When a Ti substitutional on Nb in niobium(V) oxide (space group P1, triclinic) (site 1a at 0.94 0.35 0.53) is calculated with r2SCAN with HSE06 band edges, the number of unpaired electrons in the +1 charge state is 0.00, the number of unpaired electrons in the 0 charge state is 1 and the number of unpaired electrons in the -1 charge state is 0.00. When a Co substitutional on Cu in CuGa2AsS2 (space group I-4m2, tetragonal) is calculated with r2SCAN with HSE06 band edges (remark: further charges may be stable), the number of unpaired electrons in the +1 charge state is 3 and the number of unpaired electrons in the 0 charge state is 2. When Ag on Hg's site in AgCuHgSiSe4 (space group I-4) is calculated with r2SCAN with HSE06 band edges, the number of unpaired electrons in the 0 charge state is 1 and the number of unpaired electrons in the -1 charge state is 0.00. When interstitial As in HfSiO4 (space group I41/amd) is calculated with r2SCAN with HSE06 band edges (remark: further charges may be stable), the number of unpaired electrons in the +5 charge state is 0.00, the number of unpaired electrons in the +3 charge state is 0.00, the number of unpaired electrons in the +1 charge state is 0.00, the number of unpaired electrons in the 0 charge state is 1, the number of unpaired electrons in the -1 charge state is 0.00 and the number of unpaired electrons in the -3 charge state is 0.00. We ran r2SCAN with HSE06 band edges on a Cl substitutional on O in spinel magnesium orthogermanate and found that its number of unpaired electrons in the +1 charge state is 0.00, its number of unpaired electrons in the 0 charge state is 1 and its number of unpaired electrons in the -1 charge state is 0.00. When an O substitutional on S in RbBS3 (space group P21/c, monoclinic) (site 4e at 0.06 0.7 0.87) is calculated with r2SCAN with HSE06 band edges (remark: further charges may be stable), the number of unpaired electrons in the +1 charge state is 1 and the number of unpaired electrons in the 0 charge state is 0.00. When an Al-on-Ga antisite defect in zinc gallium aluminum selenide (Zn3GaAlSe6) (space group R3, rhombohedral) is calculated with r2SCAN with HSE06 band edges, the number of unpaired electrons in the +1 charge state is 1 and the number of unpaired electrons in the 0 charge state is 0.00. We ran r2SCAN+rVV10 with HSE06 band edges on a F substitutional on Te in potassium tritelluride (space group Pnma, orthorhombic) (site 4c at 0.24 0.25 0.79) and found that its number of unpaired electrons in the +1 charge state is 0.00, its number of unpaired electrons in the 0 charge state is 1 and its number of unpaired electrons in the -1 charge state is 0.00. When the Al vacancy in calcium aluminum oxide (Ca11Al14O32) (space group C2, monoclinic) (site 2a at 0 0.74 0) is calculated with r2SCAN with HSE06 band edges (remark: further charges may be stable), the number of unpaired electrons in the +1 charge state is 0.00, the number of unpaired electrons in the 0 charge state is 1, the number of unpaired electrons in the -1 charge state is 0.00, the number of unpaired electrons in the -2 charge state is 1 and the number of unpaired electrons in the -3 charge state is 0.00. We ran r2SCAN with HSE06 band edges on Li on Ca's site in CaZn3O4 (space group Cm) and found that its number of unpaired electrons in the +1 charge state is 0.00, its number of unpaired electrons in the 0 charge state is 1 and its number of unpaired electrons in the -1 charge state is 0.00. When the O vacancy in Sr2TiO3F2 (space group P4/nmm, tetragonal) (site 4f at 0.75 0.25 0.29) is calculated with r2SCAN with HSE06 band edges (remark: further charges may be stable), the number of unpaired electrons in the +2 charge state is 0.00, the number of unpaired electrons in the +1 charge state is 1 and the number of unpaired electrons in the 0 charge state is 0.00. When interstitial Ca in SrCa3O4 (space group Pm-3m) is calculated with r2SCAN with HSE06 band edges (remark: further charges may be stable), the number of unpaired electrons in the +2 charge state is 0.00 and the number of unpaired electrons in the +1 charge state is 1.